formula & theory & remark & phonon entropy Sph (T = 300 K) [k_B per atom] & zero-point vibrational energy [meV per atom] \\
\hline
amorphous As29Ge10In9Se52 & r2SCAN+rVV10 & a learned potential made the glass & 4.91 & 26.5 \\
a-Hf18.6Lu14.5Si4.1O54.7N8.2 & r2SCAN+rVV10 & a learned potential made the glass & 2.54 & 68.0 \\
amorphous indium magnesium tin tungsten oxide (In0.37Mg0.27Sn0.19W0.17O1.715) & r2SCAN+rVV10 & a learned potential made the glass & 2.44 & 68.1 \\
a-Si32.3La4.7Al2.4O31.5N29.1 & r2SCAN+rVV10 & a learned potential made the glass & 1.59 & 101 \\
a-Te-Si-Ge (32 at.% Si and 13 at.% Ge, balance Te) & r2SCAN+rVV10 & a learned potential made the glass & 4.75 & 31.9 \\
a-Se-Si (29 at.% Si, balance Se) & r2SCAN+rVV10 & a learned potential made the glass & 4.29 & 38.1 \\
amorphous aluminum silicon oxide (Al0.57Si0.43O1.715) & r2SCAN+rVV10 & a learned potential made the glass & 1.66 & 97.4 \\
Co-B-Fe-Zr amorphous alloy (15 at.% B, 10 at.% Fe and 5 at.% Zr, balance Co) & r2SCAN meta-GGA & a learned potential made the glass & 3.24 & 44.6 \\
amorphous Ti10Te90 oxide & r2SCAN+rVV10 & a learned potential made the glass & 2.87 & 62.3 \\
a-ITZO (Sn:Zn:In = 76:14:10) & r2SCAN+rVV10 & a learned potential made the glass & 2.42 & 67.0 \\
amorphous Hf62Al27Zr11 oxide & r2SCAN+rVV10 & a learned potential made the glass & 2.20 & 73.4 \\
amorphous aluminum boron silicon barium oxide (Al0.45B0.27Si0.23Ba0.05O1.59) & r2SCAN+rVV10 & a learned potential made the glass; the cells have voids & 1.74 & 103 \\